Computed values

B₆Ba₂Ir₃Os₃Sr (space group No. 22)
functional: r²SCAN
magnetization M: 0.00 Bohr magnetons per atom

Ni2HfZrS6 (space group P-3m1)
functional: r²SCAN+rVV10
magnetization M: 0.00 Bohr magnetons per atom

Al₃Ni₅ (space group No. 156)
functional: r²SCAN
magnetization M: 0.24 Bohr magnetons per atom

C₂Ta₃ (space group No. 166)
functional: r²SCAN
magnetization M: 0.00 Bohr magnetons per atom

L12 FeNi₃
functional: AM05
magnetization M: 1.18 Bohr magnetons per atom
experimental value: saturation moment per atom = 1.2 μB (Cu3Au type, 0 K, ordered state)

Fe₇GaPt₄ (space group No. 47)
functional: r²SCAN
magnetization M: 1.84 Bohr magnetons per atom

ordered Y₃In₁.₅Al₀.₅ (space group No. 11)
functional: r²SCAN
magnetization M: 0.00 Bohr magnetons per atom

Al₅Ti₃ (space group No. 65)
functional: r²SCAN
magnetization M: 0.10 Bohr magnetons per atom

BaCr₂Se₄ (space group No. 59)
functional: r²SCAN+rVV10
magnetization M: 0.00 Bohr magnetons per atom

Cr₃O₈Zn₂ (space group No. 2)
functional: r²SCAN+U
magnetization M: 0.46 Bohr magnetons per atom

brownmillerite AlCa₂FeO₅
functional: r²SCAN+U
magnetization M: 0.00 Bohr magnetons per atom

Sb₂Y₅ (space group No. 15)
functional: r²SCAN+rVV10
magnetization M: 0.36 Bohr magnetons per atom

Cl₇Cs₂Pu₂ (space group No. 65)
functional: r²SCAN+U
magnetization M: 1.00 Bohr magnetons per atom

CeGe₂Pt (space group No. 71)
functional: r²SCAN
magnetization M: 0.00 Bohr magnetons per atom

Ba₅Ga₆ (space group No. 65)
functional: r²SCAN
magnetization M: 0.00 Bohr magnetons per atom

InNZr₂ MAX phase
functional: r²SCAN
magnetization M: 0.00 Bohr magnetons per atom